DFT results

r²SCAN+U+rVV10 predicts that FeTiSnO6 (space group P-31c) has a cell volume V (18 atoms) of 196.4 Å³.

SCAN gives rutile-type tungsten dioxide a unit cell volume (6 atoms) of 65.52 Å³.

DFT (PBEsol) gives Co6 Ni1 Pd1 (space group #6) a cell volume of 87.93 Å³ and a number of atoms in the cell of 8.

DFT (PBEsol) gives CuPAs2 (space group I-42d) (remark: doubtful: it relaxed to a cell whose proportions differ from the given one's by over 8%) a volume of the conventional unit cell (Z = 4) of 318.9 Å³.

PET-OMAD-S (machine-learned potential) predicts that O9 W2 Y2 (space group #2) has a unit cell volume of 316.2 Å³, a number of atoms in the cell of 26 and a volume per atom of 12.16 Å³.

r²SCAN+rVV10 predicts that Br2 Cs1 F1 Hg1 (space group #11) has a cell volume V (Z = 2) of 298.4 Å³ and a volume per atom of 29.84 Å³.

r2SCAN meta-GGA gives PbCdSTe (space group R3m) a unit cell volume (hexagonal axes, Z = 3) of 394.4 Å³.

r2SCAN meta-GGA gives Cr1 Ge1 Zr1 (space group #62) a cell volume V of 206.8 Å³, a number of formula units Z of 4 and a volume per atom of 17.23 Å³.

HSE06 hybrid DFT predicts that Fe1 Pt3 (space group #123) has a cell volume (Z = 1) of 58.56 Å³.

r2SCAN meta-GGA gives Ni2 Si2 Tb1 (space group #139) a conventional cell volume of 148.2 Å³ and a number of atoms in the cell of 10.

r2SCAN meta-GGA predicts that Cu1 Ga1 O3 (space group #71) has a volume of the unit cell (Z = 4) of 213.8 Å³ and a volume per atom of 10.69 Å³.

MACE-MPA-0+D3(BJ) (machine-learned potential) predicts that ZnO (space group P42/mnm) has a cell volume V (Z = 4) of 101.8 Å³.